First-principles data

FeSi-type CrSi, (110)-oriented surface by r2SCAN -> E_surf 2.03 J m-2
Ca3Si4 [P63/m], (0001) surface by r2SCAN (remark: may be polar) -> E_surf 0.90 J m-2
BaCuGe [P63/mmc], (11-24) surface by PBEsol -> E_surf 0.76 J m-2
NaGa3N3H [R3m], (10-17) surface by r2SCAN -> E_surf 1.46 J m-2